monoclinic AlBr₂I (C2/m) by rev-vdW-DF2 => cell volume V (Z = 4) 477.3 Å³
monoclinic BeCd₃Te₄ (Cm) by PET-OMAD-S (machine-learned potential) => unit cell volume (16 atoms) 494.1 Å³, volume per atom 30.88 Å³
montroydite (HgO) (Pnma) by rev-vdW-DF2 => volume of the unit cell (8 atoms) 133.3 Å³, volume per atom 16.66 Å³
TlMnSbTe3 (P21/m) by r2SCAN+rVV10 => cell volume 396.7 Å³, number of formula units Z 2, volume per atom 33.06 Å³
Ga7CCl12 (R-3) by DFT (PBE) => conventional cell volume (hexagonal axes, Z = 3) 1334 Å³
orthorhombic Pb₂SSe (Amm2) by rev-vdW-DF2 => cell volume V 218.8 Å³, number of formula units Z 2
monoclinic Mg₈Pd₂Bi (C2/m) by DFT (r2SCAN) => unit cell volume (Z = 2) 461.6 Å³
tetragonal BaSrCa₂Ni₄Si₄ (I4mm) by OFR2 => cell volume V 520.2 Å³, number of formula units Z 2
orthorhombic RbNaAu₂SeS (Amm2) by DFT (r2SCAN) => unit cell volume 347.9 Å³, number of formula units Z 2
monoclinic CsCu₂TcI₈ (C2/m) by r2SCAN+U+rVV10 => unit cell volume (24 atoms) 875.3 Å³, volume per atom 36.47 Å³
cubic Co₄N (P-43m) by PET-OMat-S (machine-learned potential) => unit cell volume (5 atoms) 52.28 Å³
orthorhombic RbMgAlF₆ (Imma) by DFT (r2SCAN) => conventional cell volume (36 atoms) 494.6 Å³
hexagonal MnRh₃B₂C₂ (P-6m2) by SevenNet-l3i5 (machine-learned potential) => cell volume (Z = 1) 82.67 Å³
monoclinic Mn₂PdCl₈ (C2/m) by r2SCAN+U+rVV10 => unit cell volume 572.4 Å³, number of formula units Z 2, volume per atom 26.02 Å³
rhombohedral GaInNSb (R3m) by DFT (LDA) => cell volume V (hexagonal axes, Z = 3) 231.9 Å³
monoclinic CaCuP₂O₇ (P2₁/c) by HSEsol => volume of the conventional unit cell (44 atoms) 510.0 Å³
Ruddlesden-Popper Sr2SnO4 (I4/mmm) by DFT (PBEsol) => unit cell volume 207.3 Å³, number of atoms in the cell 14
tetragonal MgSnO₂ (P4mm) by rev-vdW-DF2 => cell volume (12 atoms) 197.9 Å³
trigonal Li₂HfI₆ (P-31m) by r2SCAN+rVV10 => cell volume 296.6 Å³, number of atoms in the cell 9
trigonal Cd₃HgSe₃Te (P3m1) by DFT (r2SCAN) => unit cell volume (8 atoms) 244.0 Å³, volume per atom 30.50 Å³
Mg2ZnCdS4 (I-4) by MACE-MPA-0 (machine-learned potential) => unit cell volume 369.2 Å³, number of formula units Z 2
NaAgLuF5 (Pm) by DFT (r2SCAN) => unit cell volume (Z = 1) 108.1 Å³, volume per atom 13.51 Å³
rhombohedral ZnAlAsSe (R3m) by PET-OMat-S (machine-learned potential) => unit-cell volume (hexagonal axes, 12 atoms) 282.9 Å³
cubic Pb₅Si₃ (P-43m) by DFT (PBEsol) => cell volume V 258.9 Å³, number of formula units Z 1, volume per atom 32.36 Å³
Cu2MoO3 (P3) by DFT (r2SCAN) => unit cell volume (72 atoms) 958.3 Å³
Li2GaAlGe2 (Ima2) by PET-OMat-S (machine-learned potential) => volume of the conventional unit cell 876.1 Å³, number of formula units Z 8
KMnS2 (I-4m2) by DFT (r2SCAN) => cell volume 185.4 Å³, number of atoms in the cell 8
Co4Fe8V3O18(PO4)3 (C2) by r2SCAN+U => unit-cell volume (96 atoms) 1116 Å³
orthorhombic BaZnGe (Cmcm) by DFT (r2SCAN) => unit cell volume (12 atoms) 331.5 Å³
orthorhombic Pd₆PtAu₂Hg₉ (Cmmm) by DFT (r2SCAN) => unit cell volume (36 atoms) 646.2 Å³
cubic ordered Sc₀.₂₅Al₀.₇₅N (P-43m) by SCAN => volume of the conventional unit cell (8 atoms) 90.83 Å³, volume per atom 11.35 Å³
alpha-GeSe (Pnma) by rVV10 => unit cell volume 200.3 Å³, number of formula units Z 4